DFT results

compound & symmetry & case & theory & remark & result & experiment \\
\hline
HfCu$_8$In$_3$ & P3m1, no. 156 & neutral copper vacancy defect (site 1 of 4), pure-element reservoirs, 36-atom supercell & r2SCAN+SOC & doubtful: it includes the strain energy of another functional's geometry & formation enthalpy 1.13 eV & - \\
CaCu3Mn2Ti2O12 & Im-3 & random alloy & r2SCAN+U & - & site-averaged size of the atomic-sphere spin moment on copper 0.64 μ_B; site-averaged size of the atomic-sphere spin moment on manganese 2.57 μ_B; site-averaged size of the atomic-sphere spin moment on oxygen 0.07 μ_B & - \\
ScPdGe & P$\bar{6}$2m, no. 189 & neutral palladium vacancy defect, Pd-rich conditions & DFT-r2SCAN & - & defect formation energy (no ionic relaxation) 2.20 eV; ΔM$_{tot}$ 0.0 μ_B & - \\
BaCuSiTe3 & Pc & - & r2SCAN+rVV10 & - & energy above the hull (EAH) 14 meV/atom; cohesive energy 3.90 eV atom⁻¹; density ρ 5.46 g/cc; formation energy with SOC -0.780 eV atom⁻¹ & BaCuSiTe3 (monoclinic): density = 5.444 g/cm³ (from X-ray cell) \\
BaTeF$_6$ & C2/m, no. 12 & - & r2SCAN shifted to the HSE06 gap & - & long-wavelength refractive index 1.48; ε$_{inf}$ 2.18; n at 589 nm 1.50; optical birefringence (λ → ∞) 0.000; birefringence at 589 nm 0.000; Abbe number 29 & - \\
UCmO$_4$ & R$\bar{3}$m, no. 166 & - & DFT-HSE06 & - & calculated E$_g$ 2.71 eV & - \\
monoclinic RbCN & Cc & - & evGW0@PBEsol & - & calculated E$_g$ 9.37 eV & - \\
Sr$_4$In$_2$N & I4$_1$/amd, no. 141 & (101)-oriented surface, terminated by Sr over SrN, Sr and In & DFT-r2SCAN & - & directionally averaged tensile surface stress 0.7 N/m & - \\
KGeSb & R3m, no. 160 & - & r2SCAN + spin-orbit coupling & - & r²SCAN bandgap including SOC 0.55 eV & - \\
Zr$_4$Co$_4$NiPd & Pmmn, no. 59 & SL with (m, n) = (2, 2) & PET-OMat-S (machine-learned potential) & - & incompressibility 153 GPa & - \\
Ru$_2$Rh$_4$In$_5$Ga & I4mm, no. 107 & +1% uniaxial strain parallel to [110] & PET-MAD-S 1.6 (machine-learned potential) & - & lowest q = 0 optical phonon frequency ν$_{opt}$ (minus sign if imaginary) 64.87 1/cm & - \\
Hf$_2$PtCu & P2$_1$/m, no. 11 & - & DFT-r2SCAN & - & density ρ 14.33 g/cc; energy above the convex hull of competing phases 3 meV/atom; cohesive energy 6.27 eV atom⁻¹; electronic density of states at the Fermi level N(E$_F$) 0.57 per eV per atom & - \\
Tl$_2$MgSnSe$_4$ & I$\bar{4}$2m, no. 121 & - & r2SCAN+rVV10 & - & B/G ratio 1.98; longitudinal wave speed c$_L$ 2.83 km s⁻¹; shear sound velocity 1.55 km s⁻¹; v$_m$ 1.73 km s⁻¹; T$_{Debye}$ 171 K; theoretical minimum κ$_L$ 0.36 W m-1 K-1 & - \\
Bi$_2$ZnTiO$_6$ & P4mm, no. 99 & - & r2SCAN+rVV10 & - & d$_{NN}$(Ti–O) 1.70 angstrom; d$_{NN}$(Zn–O) 1.93 angstrom; d$_{NN}$(Bi–O) 2.22 angstrom & - \\
Pd$_3$Cd & P6$_3$/mmc, no. 194 & - & MACE-MPA-0 (machine-learned potential) & - & volume 16.6 A^3/atom & - \\
TbAgAs$_2$ & Pnma, no. 62 & - & DFT-r2SCAN & - & L* value 76; a* -3; colour coordinate b* 3; metric chroma C*$_{ab}$ 4 & - \\